## BaRh4Bi12 (space group Im-3)
r2SCAN+rVV10 results
bulk modulus: 80 GPa

## AlCr(BO3)2 (space group #148)
DFT (r2SCAN) results
bulk modulus: 221 GPa

## Cu3TaSe3S (space group #160)
DFT (r2SCAN) results
bulk modulus: 39 GPa

## ordered Cs2PtSTe0.5Se0.5 (space group #8)
DFT (PBEsol) results
bulk modulus: 30 GPa

## Tl3VS4 (space group #217)
r2SCAN+rVV10 results
bulk modulus: 30 GPa

## TiAu2Zn (space group #123)
SevenNet-l3i5 (machine-learned potential) results
bulk modulus: 102 GPa

## FePd2Pt (space group #123)
DFT (r2SCAN) results
bulk modulus: 206 GPa

## La2Ni3AgSn4 (space group P-4m2)
DFT (r2SCAN) results
bulk modulus: 96 GPa

## LiAuIn (space group #194)
DFT (r2SCAN) results
bulk modulus: 68 GPa

## Sr6Ge5N2 (space group #59)
DFT (r2SCAN) results
bulk modulus: 49 GPa

## ordered SrTe0.2Se0.8 (space group #87)
r2SCAN+rVV10 results
bulk modulus: 44 GPa

## C14 SmOs2
DFT (r2SCAN) results
bulk modulus: 216 GPa